First-principles data

HSE06 hybrid DFT predicts that TiTaZn<sub>2</sub> (P4/mmm, no. 123) has a volume of the conventional unit cell (4 atoms) of 63.20 Å³. DFT (PBE) gives zinc blende niobium nitride a unit-cell volume (8 atoms) of 108.1 Å³. r2SCAN meta-GGA predicts that CaLaSi<sub>2</sub> (Cmcm, no. 63) has a unit cell volume of 397.9 Å³, a number of atoms in the cell of 16 and a volume per atom of 24.87 Å³. r2SCAN+D3(BJ)-ATM predicts that TiZrSn<sub>2</sub>As<sub>2</sub> (P4mm, no. 99) has a cell volume V of 123.5 Å³, a number of formula units Z of 1 and a volume per atom of 20.58 Å³. r2SCAN meta-GGA predicts that LaSn<sub>6</sub>Ru<sub>3</sub>IrTe<sub>6</sub> (R-3, no. 148) has a unit-cell volume (hexagonal axes, Z = 3) of 1256 Å³. DFT (PBE) gives CuGaSSe (Cc, no. 9) a conventional cell volume (16 atoms) of 333.8 Å³ and a volume per atom of 20.86 Å³. mBEEF gives ordered Mg<sub>0.5</sub>Zn<sub>0.5</sub>S (P3m1, no. 156) a conventional cell volume of 85.60 Å³ and a number of atoms in the cell of 4. DFT (PBEsol) gives palladium (Pd) (R-3m, no. 166) a conventional cell volume (hexagonal axes) of 131.3 Å³ and a number of atoms in the cell of 9. DFT (PBEsol) gives Sn<sub>2</sub>GeSiO<sub>8</sub> (C2, no. 5) a unit cell volume (24 atoms) of 379.3 Å³. DFT (PBEsol) gives Cs2Pb2IBr5 (Cm) a unit-cell volume of 771.9 Å³ and a number of formula units Z of 2. vdW-DF-C09 predicts that CsBaSb (P6<sub>3</sub>/mmc, no. 194) has a unit cell volume of 239.5 Å³ and a number of atoms in the cell of 6. HSE06 hybrid DFT predicts that Mg<sub>2</sub>NbN<sub>3</sub> (P2<sub>1</sub>/c, no. 14) has a volume of the unit cell of 500.6 Å³ and a number of formula units Z of 8. MACE-MPA-0 (machine-learned potential) gives AgCu<sub>3</sub>Au<sub>3</sub> (I4mm, no. 107) a volume of the conventional unit cell of 217.1 Å³ and a number of formula units Z of 2. r2SCAN+D3(BJ) gives NbNi2Te2Se (P21/m) a conventional cell volume (12 atoms) of 255.1 Å³. r2SCAN+rVV10 gives ZrNi<sub>5</sub> (Cmmm, no. 65) a unit cell volume of 142.9 Å³ and a number of formula units Z of 2. DFT (PBE) predicts that B<sub>3</sub>O<sub>3</sub>N (P6<sub>3</sub>/m, no. 176) has a unit cell volume (14 atoms) of 97.44 Å³. r2SCAN meta-GGA predicts that Mg<sub>2</sub>Zn<sub>3</sub>Ga<sub>2</sub> (C2/m, no. 12) has a volume of the conventional unit cell of 244.2 Å³ and a number of formula units Z of 2. r2SCAN meta-GGA gives Mn3FeGe2 (Ibam) a volume of the unit cell (24 atoms) of 349.7 Å³. rVV10 gives Pt<sub>2</sub>NiPdS<sub>8</sub> (P-1, no. 2) a conventional cell volume (12 atoms) of 217.9 Å³ and a volume per atom of 18.16 Å³. MACE-MPA-0 (machine-learned potential) predicts that ScGaAl2O6 (R3) has a volume of the conventional unit cell (hexagonal axes, Z = 3) of 293.9 Å³. DFT-LDA predicts that Ga<sub>2</sub>Al<sub>2</sub>As<sub>3</sub>Sb (Pm, no. 6) has a volume of the conventional unit cell of 188.9 Å³, a number of formula units Z of 1 and a volume per atom of 23.61 Å³. vdW-DF-cx predicts that NaCl-type magnesium selenide has a cell volume V of 167.6 Å³ and a number of atoms in the cell of 8. r2SCAN meta-GGA predicts that lithium magnesium phosphate (LiMgPO<sub>4</sub>) (Cmcm, no. 63) has a unit cell volume of 270.8 Å³ and a number of atoms in the cell of 28. r2SCAN meta-GGA gives Ti9Ta4Al11 (Cmmm) a cell volume V (Z = 2) of 789.1 Å³. r2SCAN meta-GGA predicts that defect chalcopyrite CdGa2Te4 (I-4) has a volume of the conventional unit cell of 459.3 Å³ and a number of atoms in the cell of 14. HSE06 hybrid DFT gives RbZnAs (P63/mmc) a unit cell volume (6 atoms) of 173.7 Å³. DFT (PBEsol) predicts that HfZrSbAs (P-6m2, no. 187) has a conventional cell volume (8 atoms) of 171.1 Å³. r2SCAN+rVV10 predicts that BeGaAsTe (R3m, no. 160) has a unit cell volume (hexagonal axes, 12 atoms) of 269.8 Å³ and a volume per atom of 22.48 Å³. r2SCAN meta-GGA predicts that NaAgSe (Pnma, no. 62) has a unit cell volume of 256.0 Å³, a number of formula units Z of 4 and a volume per atom of 21.33 Å³. PBE+D3(BJ) predicts that Sn<sub>2</sub>SSe<sub>2</sub>Te (P3m1, no. 156) has a unit cell volume of 154.3 Å³, a number of formula units Z of 1 and a volume per atom of 25.72 Å³. r2SCAN+U gives Ra<sub>5</sub>Ni<sub>5</sub>F<sub>29</sub> (P1, no. 1) a volume of the conventional unit cell of 684.5 Å³ and a number of formula units Z of 1. HSE06 hybrid DFT gives In3Te (Imm2) a volume of the conventional unit cell (8 atoms) of 236.0 Å³.